Calculated properties

When CuNi2Ca (space group R3m, No. 160) is calculated with DFT (r2SCAN), the reflectance (450 nm) is 55 %, the reflectance (550 nm) is 55 %, the reflectance (633 nm) is 55 % and the reflectance (650 nm) is 55 %.
When Y2CTe (space group R3m, No. 160) is calculated with DFT (r2SCAN), the field gradient Vzz (C) is 0.24 ×10²¹ V/m², the field gradient's asymmetry (C) is 0.00, the field gradient Vzz (Te) is 10.6 ×10²¹ V/m² and the field gradient's asymmetry (Te) is 0.00.
We ran HSE06+SOC on p-type carriers in Zn2SrSb2 (space group P-3m1, No. 164) and found that its Seebeck coefficient at 600 K (doping 1e+18 per cm³) is -57 μV/K, its Seebeck coefficient at 600 K (doping 1e+19 per cm³) is 155 μV/K and its Seebeck coefficient at 600 K (doping 1e+20 per cm³) is 101 μV/K.
We ran DFT (r2SCAN) on Fe8Mn3Si5 (space group Pm-3m, No. 221) and found that its bulk modulus is 236 GPa.
When AlIn4Fe6MnO18 (space group P1, No. 1) is calculated with r2SCAN+U+rVV10, the density is 5.97 g/cm³ and the energy above competing phases is 61 meV/atom.
We ran DFT (r2SCAN) on Sc2PdZn (space group P4/mmm) and found that its reflectance (450 nm) is 37 %, its reflectance (550 nm) is 43 %, its reflectance (633 nm) is 51 % and its reflectance (650 nm) is 53 %.
When L11 PtAg (space group R-3m) is calculated with DFT (PBEsol), the volume is 15.6 Å³ per atom.
We ran r2SCAN+U on CrMn15O32 (space group C2/m, No. 12) and found that its magnetisation is 1.04 T.
When Fr2Se3 (space group Cmc2_1, No. 36) is calculated with r2SCAN+rVV10, the electrons per atom (filled shells, Se 4p) is 4.6 and the band centre from the valence band top (filled shells, Se 4p) is -2.14 eV.
We ran DFT (r2SCAN) on Pd9Fe2Cr (space group P4/mmm, No. 123) and found that its resistivity times mean free path along worst axis is 17.5 ×10⁻¹⁶ Ω m² and its spin polarisation of current is 43 %.
We ran DFT (r2SCAN) on CuBiOTe (space group P4/nmm, No. 129) (remark: may be too low, without LO-TO splitting) and found that its highest phonon frequency is 440 cm-1.
When Rh6Ge2Si (space group P-62m, No. 189) is calculated with hybrid DFT (HSE06), the theoretical band gap is 0.00 eV.
When the (101) surface of Ru2SiB2 (space group I4/mmm) is calculated with DFT (r2SCAN), the work function is 4.89 eV.
We ran DFT (r2SCAN) on AlZnCa2 (space group Fm-3m, No. 225) and found that its states at the Fermi level is 0.53 per eV per atom.
When P on S's site in ottemannite Sn2S3 (space group Pnma) (site 4c at 0.02 0.25 0.39, in the growth that favours it most) is calculated with r2SCAN+rVV10 with HSE06 band edges (remark: further charges may be stable), the formation energy with Fermi level in mid gap is 0.79 eV.
When CaHgSi (space group Cmcm) is calculated with DFT (r2SCAN), the field gradient Vzz (Ca) is -0.80 ×10²¹ V/m², the field gradient's asymmetry (Ca) is 0.28, the quadrupole coupling size (Ca) is 0.785 MHz, the highest NQR line (Ca) is 0.167 MHz, the field gradient Vzz (Si) is -3.12 ×10²¹ V/m² and the field gradient's asymmetry (Si) is 0.22.
We ran DFT (r2SCAN) on LiHSeO3 (space group P212121) and found that its vibrational free energy (50 K) is 109 meV/atom, its vibrational free energy (100 K) is 107 meV/atom, its vibrational free energy (200 K) is 97 meV/atom, its vibrational free energy (298 K) is 81 meV/atom and its vibrational free energy (1000 K) is -154 meV/atom.
When Hf3Te (space group P4/nmm, No. 129) is calculated with r2SCAN+rVV10, the theoretical band gap is 0.00 eV.
We ran DFT (r2SCAN) on IrNi2Co7 (space group C2/m, No. 12) and found that its nearest neighbours (Co–Ni) is 2.44 Å, its nearest neighbours (Co–Co) is 2.46 Å and its nearest neighbours (Co–Ir) is 2.55 Å.
We ran DFT (r2SCAN) on Ti4Ni2O (space group Fd-3m) and found that its permittivity at 633 nm (ε1) is 8.0 and its permittivity at 633 nm (ε2) is 20.
When AsS2 (space group C2/m, No. 12) (+2% [010] uniaxial strain) is calculated with r2SCAN+D3(BJ), the volume is 23.1 Å³ per atom.
We ran MACE-MPA-0 (machine-learned potential) on ZnNaRbS2 (space group C2/c, No. 15) and found that its energy of formation is -1.03 eV per atom.
When Ru5Zr2MgSi2 (space group P4/mbm, No. 127) is calculated with DFT (r2SCAN), the mean interband ε2 from 800 to 2500 nm is 24.
We ran PET-OMat-S (machine-learned potential) on the (11-20) surface of GaYSe2 (space group R-3m, No. 166) (thickness t = 6.0 Å) and found that its surface energy is 0.67 J/m².
When Li7SbO6 (space group R3, No. 146) (at T = 300 K) is calculated with DFT (r2SCAN), the median free path (heat carriers) is 25 nm, the median speed (heat carriers) is 4.2 km/s and the median lifetime (heat carriers) is 6.2 ps.
When hexagonal Bi2Ge2Te5 (space group P-3m1) is calculated with r2SCAN+rVV10, the reflectance (450 nm) is 75 %, the reflectance (550 nm) is 69 %, the reflectance (633 nm) is 66 % and the reflectance (650 nm) is 65 %.
When LaPdAg (space group Pnma) is calculated with DFT (r2SCAN), the electron phonon coupling lambda is 0.29, the three lowest branches share of lambda is 15 %, the superconducting temperature is 0.00 K, the superconducting temperature anisotropic is 0.00 K, the Sommerfeld coefficient with phonon enhancement is 4.2 mJ/(K² mol of formula units) and the states of both spins at Fermi level is 0.47 per eV per atom.
We ran r2SCAN+rVV10 shifted to the HSE06 gap on In2SnSe5 (space group P1) and found that its refractive index at long wavelengths is 2.60, its electronic permittivity is 6.76, its refractive index at 589 nm is 2.98, its birefringence at long wavelengths is 0.313, its birefringence at 589 nm is 0.398 and its onset of direct absorption at 1 per μm is 1.84 eV.
We ran DFT (r2SCAN) on BiLa2O2 (space group I4/mmm, No. 139) and found that its states at the Fermi level is 0.15 per eV per atom.
When TmCo4B (space group P6/mmm) is calculated with DFT (r2SCAN), the field gradient Vzz (B) is -0.54 ×10²¹ V/m², the field gradient's asymmetry (B) is 0.40, the quadrupole coupling size (B) is 0.532 MHz and the highest NQR line (B) is 0.273 MHz.
We ran DFT (r2SCAN) on WCrLa3O6S3 (space group P6_3/m, No. 176) and found that its highest phonon frequency is 770 cm-1, its mean phonon frequency is 295 cm-1, its Debye temperature of the mean phonon frequency is 566 K, its widest phonon gap is 113 cm-1, its zero point energy is 54.9 meV/atom and its isochoric specific heat at 298 K is 0.340 J/(g K).
We ran r2SCAN+rVV10 on Mg(HSeO3)2·4H2O (space group C2/c, No. 15) and found that its rms displacement at 298 K (Mg, a) is 0.115 Å, its rms displacement at 298 K (Mg, b) is 0.123 Å, its rms displacement at 298 K (Mg, c) is 0.109 Å, its rms displacement at 298 K (H, a) is 0.193 Å, its rms displacement at 298 K (H, b) is 0.191 Å and its rms displacement at 298 K (H, c) is 0.192 Å.